r²SCAN+rVV10 gives La₄P₃ (space group No. 166) a plasma frequency of 1.72 eV, a rms Fermi velocity of 2.85 ×10⁵ m/s, a resistivity times mean free path of 54.0 ×10⁻¹⁶ Ω m², a lowest plasma frequency of 1.28 eV, a highest plasma frequency of 1.90 eV and a resistivity times mean free path along best axis of 45.2 ×10⁻¹⁶ Ω m².
r²SCAN predicts that Y₂ScZnO (space group No. 123) has a plasma frequency of 3.05 eV, a rms Fermi velocity of 3.94 ×10⁵ m/s, a resistivity times mean free path of 21.1 ×10⁻¹⁶ Ω m², a lowest plasma frequency of 2.95 eV, a highest plasma frequency of 3.11 eV and a resistivity times mean free path along best axis of 20.7 ×10⁻¹⁶ Ω m².
r²SCAN gives La₅Sn₃N (space group No. 12) a plasma frequency of 0.70 eV, a rms Fermi velocity of 1.63 ×10⁵ m/s, a resistivity times mean free path of 183 ×10⁻¹⁶ Ω m², a lowest plasma frequency of 0.63 eV, a highest plasma frequency of 0.77 eV and a resistivity times mean free path along best axis of 152 ×10⁻¹⁶ Ω m².
r²SCAN+rVV10 gives RbTe₆ (space group No. 15) a plasma frequency of 4.09 eV, a rms Fermi velocity of 13.1 ×10⁵ m/s, a resistivity times mean free path of 38.7 ×10⁻¹⁶ Ω m², a lowest plasma frequency of 0.20 eV, a highest plasma frequency of 7.06 eV and a resistivity times mean free path along best axis of 13.0 ×10⁻¹⁶ Ω m².
r²SCAN gives Y₄Pt₃Ag (space group No. 166) a plasma frequency of 5.04 eV, a rms Fermi velocity of 5.93 ×10⁵ m/s, a resistivity times mean free path of 12.1 ×10⁻¹⁶ Ω m², a lowest plasma frequency of 4.80 eV, a highest plasma frequency of 5.15 eV and a resistivity times mean free path along best axis of 11.5 ×10⁻¹⁶ Ω m².
r²SCAN gives YHfNi₂Al₄ (space group No. 38) a plasma frequency of 3.31 eV, a rms Fermi velocity of 5.05 ×10⁵ m/s, a resistivity times mean free path of 25.0 ×10⁻¹⁶ Ω m², a lowest plasma frequency of 1.84 eV, a highest plasma frequency of 3.91 eV and a resistivity times mean free path along best axis of 17.7 ×10⁻¹⁶ Ω m².
r²SCAN+rVV10 predicts that La4SiTe2Se (space group P2/m) has a plasma frequency of 3.12 eV, a rms Fermi velocity of 5.19 ×10⁵ m/s, a resistivity times mean free path of 27.5 ×10⁻¹⁶ Ω m², a lowest plasma frequency of 2.74 eV, a highest plasma frequency of 3.43 eV and a resistivity times mean free path along best axis of 23.3 ×10⁻¹⁶ Ω m².
r²SCAN gives Ta5Ge3 (space group I4/mcm) a plasma frequency of 4.01 eV, a rms Fermi velocity of 5.23 ×10⁵ m/s, a resistivity times mean free path of 16.7 ×10⁻¹⁶ Ω m², a lowest plasma frequency of 3.85 eV, a highest plasma frequency of 4.08 eV and a resistivity times mean free path along best axis of 16.2 ×10⁻¹⁶ Ω m².
r²SCAN gives Sr₂MgCuZn₂ (space group No. 72) a plasma frequency of 3.47 eV, a rms Fermi velocity of 4.87 ×10⁵ m/s, a resistivity times mean free path of 21.7 ×10⁻¹⁶ Ω m², a lowest plasma frequency of 2.26 eV, a highest plasma frequency of 4.36 eV and a resistivity times mean free path along best axis of 14.7 ×10⁻¹⁶ Ω m².
r²SCAN predicts that Mg6Pt2Sn (space group Immm) has a plasma frequency of 3.57 eV, a rms Fermi velocity of 5.17 ×10⁵ m/s, a resistivity times mean free path of 21.6 ×10⁻¹⁶ Ω m², a lowest plasma frequency of 3.43 eV, a highest plasma frequency of 3.66 eV and a resistivity times mean free path along best axis of 20.9 ×10⁻¹⁶ Ω m².
r²SCAN gives Y2Ni2Ge (space group C2/c) a plasma frequency of 2.23 eV, a rms Fermi velocity of 2.48 ×10⁵ m/s, a resistivity times mean free path of 26.5 ×10⁻¹⁶ Ω m², a lowest plasma frequency of 2.09 eV, a highest plasma frequency of 2.41 eV and a resistivity times mean free path along best axis of 23.3 ×10⁻¹⁶ Ω m².
r²SCAN predicts that Sc₄Ir₃In (space group No. 123) has a plasma frequency of 4.33 eV, a rms Fermi velocity of 5.25 ×10⁵ m/s, a resistivity times mean free path of 14.8 ×10⁻¹⁶ Ω m², a lowest plasma frequency of 3.71 eV, a highest plasma frequency of 5.35 eV and a resistivity times mean free path along best axis of 10.9 ×10⁻¹⁶ Ω m².